Ti2Si2SbAs (space group P4mm) was studied in r2SCAN, where its formation energy equals -0.6 eV/atom.
LaMgTe2 (space group Amm2) was studied in r2SCAN+rVV10, where its field gradient Vzz (La) equals 9.65 ×10²¹ V/m², its quadrupole coupling size (La) equals 48.1 MHz and its highest NQR line (La) equals 10.3 MHz.
Sr$_{3}$Ir$_{2}$H$_{12}$ (space group P-3m1) was studied in r2SCAN, where its mean Bader basin volume (Sr) equals 18.6 Å³, its mean Bader basin volume (Ir) equals 20.3 Å³ and its mean Bader basin volume (H) equals 8.5 Å³.
Within r2SCAN+rVV10 with HSE06 band edges, a $\mathrm{F_{Se}}$ center in SrLaAgSe$_{2}$S (space group Cmcm) (remark: further charges may be stable) is found to have an emission width at 300 K (hole capture at charge -1) of 0.43 eV.
LaYMn4Si4 (space group P4/mmm) was studied in r2SCAN, where its bulk modulus equals 89 GPa.
Mn3IBr7 (space group Cm) was studied in r2SCAN+U+rVV10, where its resistivity times mean free path along worst axis equals 192 ×10⁻¹⁶ Ω m² and its spin polarisation of current equals 100 %.
Within r2SCAN, Sr$_{2}$CuMnO$_{3}$S (space group P4/nmm) is found to have a nearest neighbours (Mn–O) of 1.94 Å, a nearest neighbours (Cu–S) of 2.39 Å and a nearest neighbours (Sr–O) of 2.45 Å.
ilmenite FeTiO3 (space group R-3) (on the r2SCAN+U structure) was studied in PBE0, where its theoretical band gap equals 3.3 eV.
Within r2SCAN, VNiRh$_{2}$ (space group P4/mmm) is found to have a mean Bader charge (V) of 1.26 e, a mean Bader charge (Ni) of -0.08 e and a mean Bader charge (Rh) of -0.59 e.
MoFe$_{4}$ (space group I4/mmm) was studied in r2SCAN, where its magnetisation equals 1.76 T and its spin polarisation at Fermi level equals 5 %.
Within r2SCAN with HSE06 band edges, a $\mathrm{Ag_{i}}$ center in AgAuO$_{2}$ (space group P2$_{1}$/c) is found to have a transition level above valence band (+1/0) of 1.73 eV and a transition level below conduction band (+1/0) of 0.08 eV.
AgSbSe (space group Pmn2$_{1}$) was studied in PBEsol, where its volume equals 24 Å³/atom.